DFT results

When CsRbBiF6 [P-31c] is calculated with r2SCAN shifted to the HSE06 gap, the direct absorption at 589 nm is 0.00 per μm.
We ran r2SCAN+rVV10 shifted to the HSE06 gap on Sr₆Bi₂P [P2₁/c] and found that its direct absorption at 589 nm is 27 per μm.
We ran r2SCAN shifted to the HSE06 gap on LiVIrGa [F4̄3m] and found that its direct absorption at 589 nm is 89 per μm and its efficiency of an ideal solar cell 0.5 μm thick by direct absorption is 26.9 %.
When K₂BiNpO₆ [Fm3̄m] is calculated with r2SCAN shifted to the HSE06 gap, the direct absorption at 589 nm is 0.0088 per μm and the efficiency of an ideal solar cell 0.5 μm thick by direct absorption is 2.2 %.
When LuNb₆Cl₁₈ [R3̄] is calculated with r2SCAN+rVV10 shifted to the HSE06 gap, the direct absorption at 589 nm is 2.9 per μm.
When AuAlCr₄S₈ [F4̄3m] is calculated with r2SCAN shifted to the HSE06 gap, the direct absorption at 589 nm is 1.8 per μm and the efficiency of an ideal solar cell 0.5 μm thick by direct absorption is 20.9 %.
We ran r2SCAN+rVV10 shifted to the HSE06 gap on Fr2RbTlBr6 [Fm-3m] and found that its direct absorption at 589 nm is 0.00 per μm and its efficiency of an ideal solar cell 0.5 μm thick by direct absorption is 3.4 %.
We ran r2SCAN shifted to the HSE06 gap + spin-orbit coupling on PtSnTe [P2₁3] and found that its direct absorption at 589 nm is 54 per μm and its efficiency of an ideal solar cell 0.5 μm thick by direct absorption is 3.4 %.
We ran r2SCAN+rVV10 shifted to the HSE06 gap on Y3Ag3Bi4 [I-43d] and found that its direct absorption at 589 nm is 71 per μm and its efficiency of an ideal solar cell 0.5 μm thick by direct absorption is 23.1 %.
We ran r2SCAN shifted to the HSE06 gap on TiCoRuAl [F-43m] and found that its direct absorption at 589 nm is 66 per μm and its efficiency of an ideal solar cell 0.5 μm thick by direct absorption is 26.2 %.
When Fr₂MoBr₆ [Fm3̄m] is calculated with r2SCAN+U+rVV10 shifted to the HSE06 gap, the direct absorption at 589 nm is 4.8 per μm and the efficiency of an ideal solar cell 0.5 μm thick by direct absorption is 24.8 %.
When Rb2NaAmBr6 [Fm-3m] is calculated with r2SCAN+rVV10 shifted to the HSE06 gap, the direct absorption at 589 nm is 0.00 per μm and the efficiency of an ideal solar cell 0.5 μm thick by direct absorption is 5.3 %.
We ran r2SCAN shifted to the HSE06 gap on thiospinel CuFeCr₄S₈ and found that its direct absorption at 589 nm is 40 per μm and its efficiency of an ideal solar cell 0.5 μm thick by direct absorption is 20.1 %.
We ran r2SCAN+U shifted to the HSE06 gap on Ba2NiIrO6 [Fm-3m] and found that its direct absorption at 589 nm is 3.7 per μm and its efficiency of an ideal solar cell 0.5 μm thick by direct absorption is 20.0 %.